Computed values

r2SCAN meta-GGA predicts that a (110) slab of Ca3Ir4Ge4 (No. 217) (outermost layer Ir, subsurface Ge and, on the other side, outermost layer CaIr2Ge2, subsurface Ir) has a mean surface energy of 1.32 J/m² and a mean tensile surface stress averaged over directions of 0.7 N/m.
r2SCAN meta-GGA predicts that a (10-11) slab of MnCo3Al2 (No. 164) (outermost layer Mn2Al, subsurface 3 Co and, on the other side, outermost layer 3 Co, subsurface 3 Al) has a mean surface energy of 2.76 J/m² and a mean tensile surface stress averaged over directions of 0.1 N/m.